Computed values

## Ga$_{2}$Ti$_{4}$VTa (I4/mmm), +2% (001) biaxial strain, out-of-plane dimension fixed
PBEsol+DMFT results
largest persistent d-electron local moment in the paramagnet: 1.497 μ_B
largest instantaneous d-electron local moment: 2.312 μ_B
m*/m$_{band}$: 1.835

## CrY$_{2}$Rb$_{3}$Se$_{6}$ (C2/m)
r2SCAN+rVV10 results
average volume per atom: 28.3 Å^3/atom

## Co$_{7}$ScLa$_{12}$ (R-3)
r²SCAN results
number of 5d electrons per lanthanum atom in filled states: 2.3
normalized first moment of the occupied La 5d projected density of states about E$_{F}$: -1.60 eV
number of 4f electrons per lanthanum atom in filled states: 0.2
normalized first moment of the occupied La 4f projected density of states about E$_{F}$: -1.38 eV
number of 3d electrons per scandium atom in filled states: 1.9
normalized first moment of the occupied Sc 3d projected density of states about E$_{F}$: -1.98 eV

## double perovskite OsBa$_{2}$LiO$_{6}$
r²SCAN results
imaginary part of the interband dielectric function at 0.5 eV: 2.0
imaginary part of the interband dielectric function at 0.75 eV: 0.20
imaginary part of the interband dielectric function at 1 eV: 0.01
imaginary part of the interband dielectric function at 1.25 eV: 0.00
imaginary part of the interband dielectric function at 1.5 eV: 0.00
imaginary part of the interband dielectric function at 2 eV: 0.88

## amorphous In50Al27Sn23 oxide
r2SCAN+rVV10 results
remark: a learned potential made the glass
electronic dielectric constant: 3.97
static dielectric constant: 15.0

## KCoO2 (P4/nmm)
r2SCAN+U results
C$_{11}$: 116 GPa
C$_{12}$: 113 GPa
C$_{13}$: 40.1 GPa
C$_{33}$: 95.4 GPa
C$_{44}$: 22.4 GPa
C$_{66}$: 80.1 GPa

## Fm-3m BaS(100) on Fd-3m C(100)
r2SCAN+rVV10 results
minimum distance across the interface d$_{min}$: 1.75 Å

## AlMnH$_{6}$ (R-3)
PET-OMat-S (machine-learned potential) results
ΔE$_{f}$: 0.15 eV/atom

## C$_{2}$H$_{6}$N$_{10}$ (P-1)
r2SCAN+rVV10 results
d$_{NN}$(H–N): 1.02 Å
d$_{NN}$(C–H): 1.08 Å
d$_{NN}$(C–N): 1.29 Å
shortest N–N distance: 1.31 Å

## film of cubic Ba$_{3}$SnO(110) on fcc Cu(110), coincidence cell 4
r2SCAN+rVV10 results
interfacial work of separation: 1.24 J/m2
minimum distance across the interface d$_{min}$: 2.65 Å
contact potential difference Φ(Ba$_{3}$SnO) − Φ(Cu): -2.72 eV

## cubic CaO(100)/orthorhombic La$_{3}$TaO$_{7}$(100) interface
r2SCAN+rVV10 with HSE06 band edges results
valence band lineup (CaO measured from La$_{3}$TaO$_{7}$): -0.0884 eV
conduction band lineup (CaO measured from La$_{3}$TaO$_{7}$): 0.296 eV

## Fe$_{2}$Mg (P6$_{3}$/mmc)
r²SCAN results
ρλ along the worst axis: 16.9 ×10⁻¹⁶ Ω m²
transport spin polarisation: 86 %

## Pb$_{3}$Yb, (111) surface slab, thickness ≈ 8 Å, Pd substituted for the outermost Pb
HISS results
remark: doubtful
density of states within about 0.2 eV of the Fermi energy: 0.345 states/eV per atom

## Hf$_{8}$C$_{4}$N (R-3m)
r²SCAN results
Fermi-level density of states: 0.41 per eV per atom

## Pd$_{2}$Ta (Immm), -1.5% [001] uniaxial strain
rVV10 results
density of states within about 0.2 eV of the Fermi energy: 0.621 states/eV per atom
Fermi velocity averaged over the Fermi surface: 4.987 10⁵ m/s
strain energy E$_{s}$: 2.595 meV per atom
uniaxial stress σ (positive in tension): -3.555 GPa

## InHf$_{5}$ (Cmmm)
r²SCAN results
bulk modulus B: 106 GPa

## RuNi$_{3}$La$_{2}$As$_{4}$ (P-4m2)
r²SCAN results
mean-field critical temperature: 177 K
Weiss temperature: 176 K

## Mn$_{12}$O$_{7}$F$_{17}$ (P1)
r2SCAN+U results
bulk modulus B: 103 GPa

## La2AgGaSe5 (Cmc21)
r2SCAN+rVV10 results
band center ε_4s − E$_{VBM}$ of occupied Ga states: -7.26 eV
number of 4p electrons per gallium atom in filled states: 1.8
number of 4p electrons per selenium atom in filled states: 4.6
band center ε_4p − E$_{VBM}$ of occupied Se states: -2.39 eV

## Y2Rh2IrAuHg2 (Pmmm), (011) surface
r2SCAN+rVV10 results
surface formation energy: 1.70 J/m2

## Ga$_{2}$CuSr (Cmcm)
r²SCAN results
mean Sr Bader volume: 20.2 Å³
mean Cu Bader volume: 17.2 Å³
mean Ga Bader volume: 23.1 Å³

## Ag$_{3}$NO$_{3}$Se (R3c)
HLE17 results
hole effective mass (harmonic mean over directions): 1.690 mₑ

## tetragonal MgF$_{2}$(100)/trirutile MgTa$_{2}$O$_{6}$(100) interface
r2SCAN+rVV10 with HSE06 band edges results
valence band lineup (MgF$_{2}$ measured from MgTa$_{2}$O$_{6}$): -2.46 eV
conduction band lineup (MgF$_{2}$ measured from MgTa$_{2}$O$_{6}$): 2.73 eV

## Ti3VO8 (C222)
r2SCAN+U results
EFG V$_{zz}$ (V): 6.48 ×10²¹ V/m²
electric field gradient asymmetry η at the vanadium nucleus: 0.08
V quadrupolar coupling constant C$_{Q}$ (absolute value): 8.14 MHz
frequency of the uppermost V NQR line: 1.74 MHz

## NbCuNi (Pma2)
HSE results
density of states within about 0.4 eV of the Fermi energy: 0.964 states/eV per atom

## α-Al$_{2}$O$_{3}$ (R-3c), defect pair of a La substitutional on Al and a Ca substitutional on Al
r²SCAN results
remark: the host may rearrange around Ca_Al–La_Al(+1)
(2+/+) double donor level above the valence band: -0.17 eV
(+/0) donor level above the valence band: 0.15 eV

## film of NaTl-type LiGa(110) on zinc-blende AlSb(110)
r2SCAN+rVV10 results
remark: this method failed a lab check: work of separation
interfacial work of separation: 1.43 J/m2

## YVO4 (I41/amd), N on O's site
r2SCAN with HSE06 band edges results
remark: further charges may be stable
ZPL for capture of a valence-band hole (initial charge state -1): 2.27 eV
structural relaxation energy after a defect of charge -1 captures a hole: 0.88 eV
average vibrational quantum for hole capture by a center of charge -1: 74 meV
S (Huang–Rhys, lower bound) for h⁺ capture at q = -1: 11.8
crossing-point barrier for nonradiative multiphonon hole capture by the center in charge state -1: 0.55 eV
emission peak energy for radiative hole capture in charge state -1: 1.39 eV

## Co$_{2}$NbSc (P4/mmm)
r²SCAN results
real permittivity ε′ at 633 nm: 13
imaginary part of the relative permittivity at 633 nm: 22

## Zn2GaO2N (Cmc21), C on O's site
r2SCAN with HSE06 band edges results
remark: further charges may be stable
ZPL of the conduction-band-to-defect transition (initial charge state +1): 1.45 eV
lattice reorganization energy λ (e⁻ capture, initial q = +1): 0.45 eV
average phonon energy ⟨ħω⟩ for electron trapping at a defect of charge +1: 54 meV
lower bound on the Huang–Rhys factor S for electron capture in charge state +1: 8.4
classical ΔE$_{b}$ for nonradiative electron capture at charge +1: 0.55 eV
peak emission energy E$_{em}$ for electron capture at charge +1 (if radiative): 1.00 eV

## MoAl5 (R-3c)
MS1 results
density of states within about 0.4 eV of the Fermi energy: 0.273 states/eV per atom

## ordered Mg$_{0.8}$Cd$_{0.2}$S (P3m1), at a temperature of 300 K
r²SCAN results
median group speed of heat-carrying modes in the direction of best heat conduction: 2.1 km/s
median relaxation time τ of the heat carriers in the direction of maximum thermal conductivity: 14 ps